When CsK2ReO4 in No. 82 is calculated with r²SCAN, the r²SCAN bandgap excluding SOC is 2.39 eV.
When a self-localized electron in SrAu2SnSe4 in No. 23 is calculated with r2SCAN+rVV10, the stabilisation energy of the self-trapped state is 0.22 eV, the E_c − E_t is 0.78 eV and the lattice distortion energy is 0.56 eV.
When cubic spinel Zn2GeO4 is calculated with WC, the ΔE_f is -1.68 eV/atom.
When Sc2NiPdC in No. 123 is calculated with r²SCAN, the plasma energy is 3.27 eV, the rms band velocity at the Fermi level is 3.79 ×10⁵ m/s, the λ × ρ_0 is 19.5 ×10⁻¹⁶ Ω m², the ω_p,min is 3.04 eV, the plasma frequency along the direction where it is highest is 3.69 eV and the ρλ product along the best axis is 13.9 ×10⁻¹⁶ Ω m².
We ran r²SCAN on Li2SiO3 in No. 36 and found that its modulus of elasticity in shear is 55 GPa and its Young's modulus of elasticity is 135 GPa.
When AcZnPa2N5 in No. 140 is calculated with HSE06, the calculated E_g (direct) is 1.64 eV, the calculated band gap with SOC is 1.42 eV and the calculated minimum direct band gap with spin-orbit coupling is 1.65 eV.
We ran r²SCAN on RuSi in No. 71 and found that its worst-axis ρ_0λ is 48.7 ×10⁻¹⁶ Ω m².
We ran r²SCAN on NbRe on amorphous HfO2 (remark: a learned potential made the glass; this method failed a lab check: effective work function on HfO₂) and found that its Φ_m,eff is 3.878 eV.